Simulation summary

monoclinic InGa₃N₄ (Cm)
functional: DFT (r2SCAN)
elastic stiffness C11: 315 GPa
elastic stiffness C12: 101 GPa
elastic stiffness C13: 123 GPa
elastic stiffness C22: 310 GPa
elastic stiffness C23: 116 GPa
elastic stiffness C33: 295 GPa

monoclinic Ba₃SbP (P2₁/c)
functional: r2SCAN+rVV10
3p orbital population per P atom (occupied states): 5.0
centre of gravity of the occupied P 3p states with respect to the top of the valence band: -0.84 eV

tetragonal V₄FeRu₅ (P4/mmm)
functional: DFT (r2SCAN)
shear modulus μ: 103 GPa
Young's modulus (Y): 270 GPa
Poisson ratio (ν): 0.32
calculated density: 9.50 g cm⁻³
bulk modulus (K): 247 GPa
universal anisotropy index A^U: 0.03

triclinic Fe₃Al₂Si₃ (P1̄)
functional: DFT-PBEsol
formation energy per atom: -0.56 eV per atom

praseodymium indate perovskite, Hᵢ
functional: r2SCAN with HSE06 band edges
remark: 4f levels left out
(+1/-1) level relative to the valence band maximum: 3.85 eV
(+1/-1) level's depth below the conduction band minimum: 0.36 eV

HgGa2Se3 (Pmma)
functional: DFT (r2SCAN)
net spin moment: 0.00 Bohr magnetons per atom

tetragonal Nb₅Rh₄Pd (P4/mmm)
functional: DFT (r2SCAN)
4d-projected local density of states at the Fermi level per eV per niobium atom: 1.01
4d-projected local density of states at the Fermi level per eV per rhodium atom: 0.43
4d-projected local density of states at the Fermi level per eV per palladium atom: 0.25

hexagonal Mg₃Ni₂IrIn₃ (P6̄2m)
functional: DFT (r2SCAN)
ħω_p: 4.41 eV
RMS Fermi velocity: 5.54 ×10⁵ m/s
ρ0λ product: 15.5 ×10⁻¹⁶ Ω m²
minimum plasma frequency: 4.33 eV
max. plasma freq.: 4.45 eV
ρλ product along the best axis: 12.9 ×10⁻¹⁶ Ω m²